Simulation summary

When Pb₂Se₅Sn₄Te (space group P3m1) is calculated with LDA, the volume of the conventional unit cell is 322.6 Å³, the number of formula units Z is 1 and the volume per atom is 26.89 Å³.

When AlCl₅Li₂ (space group P1̄) is calculated with r2SCAN+rVV10, the volume of the conventional unit cell is 682.2 Å³ and the number of atoms in the cell is 32.

We ran r2SCAN+rVV10 on MgTe₉ (space group C2) and found that its volume of the conventional unit cell (20 atoms) is 666.4 Å³.

We ran r2SCAN+rVV10 on sodium tetrabromogallate (NaGaBr₄) (space group Pnma) and found that its volume of the conventional unit cell is 741.6 Å³, its number of atoms in the cell is 24 and its volume per atom is 30.90 Å³.

We ran r2SCAN+U on Cs₃Mn₅O₁₂ (space group Pm) and found that its volume of the conventional unit cell (Z = 1) is 386.2 Å³.

We ran r²SCAN on LaTaNbPt2 (space group I-4m2) and found that its volume of the conventional unit cell is 215.1 Å³ and its number of formula units Z is 2.

We ran HSE on TlAlPAs (space group R3m) and found that its volume of the conventional unit cell (hexagonal axes, Z = 6) is 600.2 Å³.

When Be₂F₅K (space group C2) is calculated with GGA-PBEsol, the volume of the conventional unit cell is 213.9 Å³ and the number of formula units Z is 2.

We ran r2SCAN+rVV10 on HfNb2TiO8 (space group Imm2) and found that its volume of the conventional unit cell is 278.8 Å³, its number of formula units Z is 2 and its volume per atom is 11.62 Å³.

We ran r²SCAN on CdTe₃Zn₂ (space group P6₃mc) and found that its volume of the conventional unit cell (Z = 2) is 368.9 Å³ and its volume per atom is 30.74 Å³.

When HfZrO4 (space group Pc) is calculated with GGA-PBEsol, the volume of the conventional unit cell (12 atoms) is 137.6 Å³ and the volume per atom is 11.46 Å³.

When AuInSTe (space group R3m) is calculated with GGA-PBE, the volume of the conventional unit cell (hexagonal axes) is 355.7 Å³, the number of atoms in the cell is 12 and the volume per atom is 29.64 Å³.

We ran GGA-PBEsol on Mg2AgBr5 (space group Cmcm) and found that its volume of the conventional unit cell (32 atoms) is 863.1 Å³.

When hcp zirconium is calculated with EAM (force field), the volume of the conventional unit cell is 46.37 Å³, the number of atoms in the cell is 2 and the volume per atom is 23.19 Å³.

We ran GGA-PBE on C₃Si (space group R3m) and found that its volume of the conventional unit cell (hexagonal axes, 12 atoms) is 98.28 Å³.

When HfFeGe (space group P63/mmc) is calculated with r²SCAN, the volume of the conventional unit cell (6 atoms) is 94.67 Å³ and the volume per atom is 15.78 Å³.

We ran r²SCAN on La₂MgO₆Zr (space group P2₁/c) and found that its volume of the conventional unit cell is 265.8 Å³, its number of formula units Z is 2 and its volume per atom is 13.29 Å³.

When HfNiCuAl (space group P-3m1) is calculated with GGA-PBEsol, the volume of the conventional unit cell (Z = 2) is 115.4 Å³ and the volume per atom is 14.42 Å³.

When stannite Zn2CuGaSe4 (space group I-42m) is calculated with HSE, the volume of the conventional unit cell is 362.5 Å³ and the number of formula units Z is 2.

We ran optB88-vdW on zirconium monotelluride (ZrTe) (space group P4/nmm) and found that its volume of the conventional unit cell is 106.2 Å³, its number of formula units Z is 2 and its volume per atom is 26.55 Å³.

When AlCu₃In₂O₆ (space group C2/m) is calculated with GGA-PBEsol, the volume of the conventional unit cell is 298.3 Å³ and the number of atoms in the cell is 24.

We ran MACE-MPA-0 (machine-learned potential) on CoPdPt₂ (space group P4/mmm) and found that its volume of the conventional unit cell (4 atoms) is 58.14 Å³ and its volume per atom is 14.54 Å³.

When ordered Ga₀.₅Al₀.₅N (space group P3m1) is calculated with GGA-PBEsol, the volume of the conventional unit cell (12 atoms) is 131.1 Å³.

When Hg₃Mg₃Pm₂ (space group R3m) is calculated with r²SCAN, the volume of the conventional unit cell (hexagonal axes) is 573.4 Å³, the number of formula units Z is 3 and the volume per atom is 23.89 Å³.